compound  symmetry  functional  result
Ag3 Au8 Sr1  R3m  r²SCAN  E$_{hull}$ 64 meV atom⁻¹; cohesive energy of the solid 3.36 eV per atom; total density of states (TDOS) at E$_{F}$ 0.23 per eV per atom; Sommerfeld constant without mass enhancement 6.6 mJ/(mol K²); volumetric mass density 13.81 g/cm^3; formation energy per atom including spin-orbit coupling -0.222 eV per atom
Au4 Cu2 Sr1  I4/mmm  r²SCAN  E$_{hull}$ 75 meV atom⁻¹; cohesive energy of the solid 3.64 eV per atom; total density of states (TDOS) at E$_{F}$ 0.36 per eV per atom; Sommerfeld constant without mass enhancement 5.95 mJ/(mol K²); volumetric mass density 12.89 g/cm^3; formation energy per atom including spin-orbit coupling -0.313 eV per atom
In1 Zn1  P2$_{1}$/m  r²SCAN  E$_{hull}$ 48 meV atom⁻¹; cohesive energy of the solid 1.90 eV per atom; total density of states (TDOS) at E$_{F}$ 0.31 per eV per atom; Sommerfeld constant without mass enhancement 1.44 mJ/(mol K²); volumetric mass density 7.20 g/cm^3
Al1 Y1  Cmcm  r²SCAN  E$_{hull}$ 9 meV atom⁻¹; cohesive energy of the solid 4.33 eV per atom; total density of states (TDOS) at E$_{F}$ 0.56 per eV per atom; Sommerfeld constant without mass enhancement 2.66 mJ/(mol K²); volumetric mass density 4.09 g/cm^3